First-principles data

Crystal	Symmetry	Theory	Result
C16H11N5S2	P-1, no. 2	r2SCAN+rVV10	me* at 4° from c 1.2 m0; electron effective mass at 4° from the normal to the ac plane 5.9 m0; me* (⊥ bc) 48 m0
Y6P5Te	C2/m, no. 12	DFT-r2SCAN	mean Bader effective charge QB of Y 1.83 e; mean Bader effective charge QB of P -1.92 e; mean Bader effective charge QB of Te -1.38 e
KInP2S7	C2	DFT-r2SCAN	powder SHG coefficient 7.90 pm/V; maximum second-order NLO coefficient d for co-polarized fundamental and SH waves 13.3 pm/V; Miller's delta 0.182 pm/V
LaPtSi2	Cmcm, no. 63	DFT-r2SCAN	number of electrons in occupied 5d states per La atom 2.3; centre of gravity of the occupied La 5d states with respect to the Fermi energy -2.73 eV; number of electrons in occupied 4f states per La atom 0.2; centre of gravity of the occupied La 4f states with respect to the Fermi energy -1.96 eV; number of electrons in occupied 5d states per Pt atom 8.9; centre of gravity of the occupied Pt 5d states with respect to the Fermi energy -4.50 eV